Simulation summary

Calculations on CaTiRhAgBi3 (P3m1) with r²SCAN yield a volume of the conventional unit cell of 350.6 Å³, a number of atoms in the cell of 14 and a volume per atom of 25.04 Å³. Calculations on monoclinic ordered Ge0.5Si0.5O2 (P21/c, No. 14) with SevenNet-l3i5 (machine-learned potential) yield a unit cell volume (12 atoms) of 105.6 Å³. Calculations on tetragonal Nb9AsO25 (P4/n, No. 85) with PET-MAD-S 1.6 (machine-learned potential) yield a cell volume V of 946.5 Å³ and a number of formula units Z of 2. With r²SCAN+rVV10, we obtain for orthorhombic LaAuSe2 (Pbcm, No. 57) a volume of the unit cell (Z = 4) of 395.7 Å³ and a volume per atom of 24.73 Å³.